DFT results

Task: estimate the r2SCAN and r2SCAN+rVV10 result for AgBiSeS in P6$_3$mc (remark: signs depend on the cell's orientation).
Answer: Pockels tensor component r$_{51}$ 3.88 pm/V, Pockels tensor component r$_{33}$ -0.76 pm/V and Pockels tensor component r$_{13}$ 0.21 pm/V

Task: estimate the r2SCAN and r2SCAN+rVV10 result for SiP$_2$S$_6$ in R3 (remark: signs depend on the cell's orientation).
Answer: Pockels tensor component r$_{22}$ 1.60 pm/V, Pockels tensor component r$_{33}$ 1.34 pm/V, Pockels tensor component r$_{41}$ 0.34 pm/V, Pockels tensor component r$_{51}$ -0.09 pm/V, Pockels tensor component r$_{13}$ -0.04 pm/V and Pockels tensor component r$_{11}$ 0.02 pm/V